With r2SCAN+rVV10, we obtain for PbTiSnO6 [Pca2_1] a cell volume V of 421.6 Å³ and a number of formula units Z of 4.
With r2SCAN, we obtain for MgInAlTe4 [I-4] a cell volume V (14 atoms) of 480.3 Å³ and a volume per atom of 34.30 Å³.
With PBE, we obtain for Hf2ZrTiSe8 [I-42m] a cell volume V of 574.7 Å³ and a number of formula units Z of 2.
Calculations on Sc8Si4TeSe3 [R-3m] with B1WC yield a cell volume V (hexagonal axes) of 986.3 Å³, a number of formula units Z of 3 and a volume per atom of 20.55 Å³.
Calculations on Nb3C2 [C2/m] with PBEsol yield a cell volume V of 257.2 Å³ and a number of atoms in the cell of 20.
With PBEsol, we obtain for RbYO2 [R-3m] a cell volume V (hexagonal axes, Z = 3) of 200.8 Å³.
With PET-OMat-S (machine-learned potential), we obtain for CuSnBi [P-43m] a cell volume V (12 atoms) of 299.5 Å³.
With r2SCAN+rVV10, we obtain for Sn2TeSe [R3m] a cell volume V (hexagonal axes) of 353.3 Å³, a number of formula units Z of 3 and a volume per atom of 29.44 Å³.
Calculations on CaPbHgO4 [P2/m] with r2SCAN yield a cell volume V of 195.9 Å³, a number of atoms in the cell of 14 and a volume per atom of 13.99 Å³.
With r2SCAN, we obtain for La4Ac2O6Te3 [Immm] a cell volume V (30 atoms) of 696.3 Å³.
With HSE06, we obtain for ordered SnS0.5Te0.5 [Cm] a cell volume V of 234.5 Å³ and a number of atoms in the cell of 8.
Calculations on LiSrAl2N3 [P6_3/mmc] with r2SCAN yield a cell volume V of 164.9 Å³ and a number of formula units Z of 2.
Calculations on ordered Na0.5Li0.5ZnF4 [C2/m] with r2SCAN yield a cell volume V of 279.8 Å³ and a number of atoms in the cell of 24.
With PET-MAD-S 1.6 (machine-learned potential), we obtain for antifluorite rubidium oxide a cell volume V of 308.8 Å³ and a number of atoms in the cell of 12.
Calculations on FeZn3 [I4/mmm] with r2SCAN (remark: doubtful) yield a cell volume V (16 atoms) of 209.9 Å³.
Calculations on RuNiP [P-62m] with PBEsol yield a cell volume V (Z = 3) of 103.5 Å³ and a volume per atom of 11.50 Å³.
With r2SCAN, we obtain for Ti6Zn7 [R-3m] (remark: doubtful) a cell volume V (hexagonal axes, 39 atoms) of 591.9 Å³ and a volume per atom of 15.18 Å³.
Calculations on Ca2PtHgAs2 [Pmmn] with r2SCAN+rVV10 yield a cell volume V of 271.2 Å³ and a number of formula units Z of 2.
Calculations on CoGeTeO6 [P4_2nm] with r2SCAN yield a cell volume V (18 atoms) of 186.3 Å³.
With PBE, we obtain for SnZnO2 [P-4m2] a cell volume V (Z = 2) of 127.3 Å³.
With vdW-DF-C09, we obtain for LiAgS [Pmn21] a cell volume V (6 atoms) of 105.5 Å³.
Calculations on rock-salt CrN [Fm-3m] with MS2 (remark: not the ground state; doubtful) yield a cell volume V (8 atoms) of 72.82 Å³.
With r2SCAN, we obtain for NaSiB3 [R-3m] a cell volume V (hexagonal axes, 30 atoms) of 353.7 Å³.
With r2SCAN, we obtain for ScReB4 [Cmmm] a cell volume V of 231.6 Å³ and a number of atoms in the cell of 24.